Simulation summary

r²SCAN run on tetragonal La₂MgCo (P4/mmm) finished: E_hull = 53 meV atom⁻¹, atomization energy per atom = 3.62 eV/atom, Fermi-level density of states = 0.64 per eV per atom, band value of the electronic specific heat coefficient = 6.04 mJ/(mol K²), density ρ = 5.47 g/cm^3
r²SCAN run on hexagonal Y₃MnInS₇ (P6₃) finished: phonon entropy Sph(50 K) = 37 J/(mol K), phonon entropy Sph(100 K) = 121 J/(mol K), phonon entropy Sph(200 K) = 270 J/(mol K), phonon entropy Sph(298 K) = 376 J/(mol K), phonon entropy Sph(600 K) = 575 J/(mol K), phonon entropy Sph(1000 K) = 726 J/(mol K)
r²SCAN run on orthorhombic Ca₂Pd₃As₃ (Immm) finished: E_hull = 0.0 meV atom⁻¹, atomization energy per atom = 4.05 eV/atom, Fermi-level density of states = 0.32 per eV per atom, band value of the electronic specific heat coefficient = 6.08 mJ/(mol K²), density ρ = 6.56 g/cm^3
r²SCAN run on tetragonal Hf₅CuZn₄ (P4/mmm) finished: E_hull = 36 meV atom⁻¹, atomization energy per atom = 4.36 eV/atom, Fermi-level density of states = 0.52 per eV per atom, band value of the electronic specific heat coefficient = 12.3 mJ/(mol K²), density ρ = 11.57 g/cm^3, ΔHf (incl. SOC) = -0.201 eV/atom
r²SCAN run on V2MnRu3 (P4/mmm) finished: E_hull = 0.0 meV atom⁻¹, atomization energy per atom = 5.58 eV/atom, Fermi-level density of states = 0.35 per eV per atom, band value of the electronic specific heat coefficient = 4.98 mJ/(mol K²), density ρ = 9.35 g/cm^3
r²SCAN run on rhombohedral LaMg₂Pd₂Ga₂ (R3̄m) finished: E_hull = 96 meV atom⁻¹, atomization energy per atom = 3.70 eV/atom, Fermi-level density of states = 0.50 per eV per atom, band value of the electronic specific heat coefficient = 8.19 mJ/(mol K²), density ρ = 6.34 g/cm^3
r²SCAN run on MoAs (P-6m2) finished: lowest zone-center optical phonon frequency (negative if imaginary) = 286.4 cm-1, mean coefficient of linear thermal expansion at room temperature = 6.268 ppm/K, α⊥c(300 K) = 6.070 ppm/K, αc at room temperature = 6.663 ppm/K, Grüneisen coefficient at a temperature of 300 K = 1.522, Cp (300 K) = 46.54 J/(mol K)
r2SCAN, harmonic run on orthorhombic Pt₂B (Pnnm) finished: edge wavenumber ratio ν_high/ν_low for the first gap in the r2SCAN lattice vibration spectrum (1 in the absence of a gap) = 1.75, zero-point energy EZP from r2SCAN phonons = 44.3 meV atom⁻¹, S_vib(298 K, r2SCAN) = 97.2 J/(mol K)
PET-OMAD-S (machine-learned potential) run on hexagonal BaCuAs (P6₃/mmc) finished: lowest zone-center optical phonon frequency (negative if imaginary) = 67.32 cm-1, mean coefficient of linear thermal expansion at room temperature = 14.29 ppm/K, Grüneisen coefficient at a temperature of 300 K = 1.384, Cp (300 K) = 74.01 J/(mol K), entropy (298.15 K) = 125.40 J/(mol K)
r²SCAN run on tetragonal HfZrAuIn (P4mm) finished: E_hull = 84 meV atom⁻¹, atomization energy per atom = 4.90 eV/atom, Fermi-level density of states = 0.67 per eV per atom, band value of the electronic specific heat coefficient = 6.32 mJ/(mol K²), density ρ = 11.81 g/cm^3, ΔHf (incl. SOC) = -0.448 eV/atom
r²SCAN run on TaNbPd6 (Pmm2) finished: E_hull = 6 meV atom⁻¹, atomization energy per atom = 5.33 eV/atom, Fermi-level density of states = 0.51 per eV per atom, band value of the electronic specific heat coefficient = 9.60 mJ/(mol K²), density ρ = 12.41 g/cm^3, ΔHf (incl. SOC) = -0.455 eV/atom
r²SCAN run on Ag8OF6 (R-3) finished: E_hull = 32 meV atom⁻¹, atomization energy per atom = 3.01 eV/atom, Fermi-level density of states = 0.07 per eV per atom, band value of the electronic specific heat coefficient = 2.6 mJ/(mol K²), density ρ = 7.36 g/cm^3
r²SCAN run on monoclinic YZnF₅ (C2/c) finished: CV,m at 50 K = 34.3 J/(mol K), CV,m at 100 K = 81.9 J/(mol K), CV,m at 200 K = 131.6 J/(mol K), CV,m at 298 K = 151.2 J/(mol K), CV,m at 600 K = 168.0 J/(mol K), CV,m at 1000 K = 172.2 J/(mol K)
r²SCAN run on orthorhombic Hf₂Ni₃Si₄ (Cmce) finished: E_hull = 0.0 meV atom⁻¹, atomization energy per atom = 5.80 eV/atom, Fermi-level density of states = 0.33 per eV per atom, band value of the electronic specific heat coefficient = 7.02 mJ/(mol K²), density ρ = 8.98 g/cm^3, ΔHf (incl. SOC) = -0.756 eV/atom
r²SCAN run on cubic Ca₈PtN₄ (F4̄3m) finished: phonon entropy Sph(50 K) = 39 J/(mol K), phonon entropy Sph(100 K) = 110 J/(mol K), phonon entropy Sph(200 K) = 254 J/(mol K), phonon entropy Sph(298 K) = 361 J/(mol K), phonon entropy Sph(600 K) = 573 J/(mol K), phonon entropy Sph(1000 K) = 736 J/(mol K)
r²SCAN run on CaHg2 (P6/mmm) finished: mean atomic volume Vat (T = 300 K) = 25.87 Å³/atom, crystal density (300 K) = 9.44 g/cm^3, bulk modulus K0 in the static approximation = 42 GPa, B(0 K) = 41 GPa, B(300 K) = 37 GPa, Cp at room temperature = 78.6 J/(mol K)